Simulation summary

PBE+U gives monoclinic Y5Fe2O12 (#12) a largest atomic moment of 2.61 μB, a magnetisation of 0.00 T and a lead of parallel spins over the best other order of -4 meV per magnetic atom.

r²SCAN+rVV10 predicts that orthorhombic RaAc2Te3S3 (#59) has a ratio of the second-greatest to the greatest of the three principal plasma energies of 0.96.

SevenNet-0 (machine-learned potential) gives tetragonal ThOs2Si2 (#139) (remark: without LO-TO splitting) a highest zone-center phonon frequency of 342 cm-1.

DFT (PBEsol) gives tetragonal Al2BP3 (#119) (uniaxial strain ∥ [100]: -1%) a mean electron effective mass of 0.32 m_e.

PET-OMat-S (machine-learned potential) predicts that rhombohedral PbCdSe2 (#166) has a lowest optical phonon at the zone centre (negative if imaginary) of 45.21 cm⁻¹.

hybrid DFT (HSE06) predicts that orthorhombic KCdF3 (Pnma) has a calculated least direct gap of 5.42 eV.

DFT (PBEsol) gives rhombohedral Ta3W3Al2 (#155) (remark: doubtful) a phonon-limited resistivity at 300 K of 127.1 μΩ cm.

DFT (r2SCAN) predicts that cubic Ag4Hf3S8 (#212) has a volume of 21.3 Å³/atom.

rev-vdW-DF2 predicts that rhombohedral Hg3SnF6 (#148) has a formation energy of -1.78 eV/atom.

DFT (r2SCAN) predicts that Ba3Lu2MoO9 (P-3m1) has a calculated band gap of 1.93 eV.

DFT (PBE) gives triclinic NiSiP2 (#2) a density of 4.06 g/cm³, an energy above competing phases of 44 meV/atom, a cohesive energy of 4.37 eV/atom and a states at Fermi level of 0.23 per eV per atom.

DFT (r2SCAN) predicts that rhombohedral Pt3NiAl4 (#146) (remark: doubtful) has a density of states within about 0.4 eV of the Fermi level of 0.184 states/eV per atom.